First-principles data

Cu10 La1 Sc1 (Pmmm) was studied in r2SCAN, where its average QTAIM charge of La equals 1.47 e, its average QTAIM charge of Sc equals 1.66 e and its average QTAIM charge of Cu equals -0.31 e.
Mn3 Ru1 Ti2 (P63/mmc) was studied in r2SCAN, where its average QTAIM charge of Ti equals 1.29 e, its average QTAIM charge of Mn equals -0.31 e and its average QTAIM charge of Ru equals -1.65 e.
Ca2Cu5Zn4 (Fmmm) was studied in r2SCAN, where its average QTAIM charge of Ca equals 1.40 e, its average QTAIM charge of Cu equals -0.40 e and its average QTAIM charge of Zn equals -0.20 e.
Cs2 F6 Lu1 Tl1 (Fm-3m) was studied in r2SCAN, where its average QTAIM charge of Cs equals 0.92 e, its average QTAIM charge of Tl equals 0.88 e, its average QTAIM charge of Lu equals 2.32 e and its average QTAIM charge of F equals -0.84 e.
Within r2SCAN+rVV10, Cl6 Cs2 Hg1 Sn1 (Fm-3m) is found to have an average QTAIM charge of Cs of 0.89 e, an average QTAIM charge of Hg of 0.90 e, an average QTAIM charge of Sn of 1.39 e and an average QTAIM charge of Cl of -0.68 e.
Au1 Ca1 Ga1 (Pnma) was studied in r2SCAN, where its average QTAIM charge of Ca equals 1.41 e, its average QTAIM charge of Au equals -1.42 e and its average QTAIM charge of Ga equals 0.01 e.
Pd5 Pt1 Ti2 (Pbam) was studied in r2SCAN, where its average QTAIM charge of Ti equals 1.61 e, its average QTAIM charge of Pd equals -0.47 e and its average QTAIM charge of Pt equals -0.86 e.
Within r2SCAN, Dy6 Ga1 Ni2 (Immm) is found to have an average QTAIM charge of Dy of 0.94 e, an average QTAIM charge of Ni of -1.79 e and an average QTAIM charge of Ga of -2.06 e.
Within r2SCAN, Mg2 Pd2 Sc3 (C2/m) is found to have an average QTAIM charge of Sc of 1.20 e, an average QTAIM charge of Mg of 0.97 e and an average QTAIM charge of Pd of -2.77 e.
Am2 Co1 Ra1 S5 (I4/mcm) was studied in r2SCAN, where its average QTAIM charge of Ra equals 1.54 e, its average QTAIM charge of Co equals 0.87 e, its average QTAIM charge of Am equals 1.72 e and its average QTAIM charge of S equals -1.17 e.
Ag2 In1 Mg3 (P4/mmm) was studied in r2SCAN, where its average QTAIM charge of Mg equals 1.53 e, its average QTAIM charge of Ag equals -1.67 e and its average QTAIM charge of In equals -1.26 e.
Mn3 O12 P3 Ra1 (Imma) was studied in r2SCAN+U, where its average QTAIM charge of Ra equals 1.73 e, its average QTAIM charge of Mn equals 1.72 e, its average QTAIM charge of P equals 3.86 e and its average QTAIM charge of O equals -1.54 e.
Au4 Bi1 In2 Sn1 (Fmmm) was studied in r2SCAN, where its average QTAIM charge of Au equals -0.72 e, its average QTAIM charge of In equals 0.76 e, its average QTAIM charge of Sn equals 0.77 e and its average QTAIM charge of Bi equals 0.61 e.
Within r2SCAN, As1 B2 Ca3 Pd9 (P-3m1) is found to have an average QTAIM charge of Ca of 1.43 e, an average QTAIM charge of Pd of -0.45 e, an average QTAIM charge of B of 0.13 e and an average QTAIM charge of As of -0.46 e.
Within r2SCAN, At1 K1 O3 (R3m) is found to have an average QTAIM charge of K of 0.87 e, an average QTAIM charge of At of 2.77 e and an average QTAIM charge of O of -1.22 e.
Within r2SCAN+rVV10, Hg2 I8 Tc1 (C2/m) is found to have an average QTAIM charge of Hg of 0.44 e, an average QTAIM charge of Tc of 1.00 e and an average QTAIM charge of I of -0.23 e.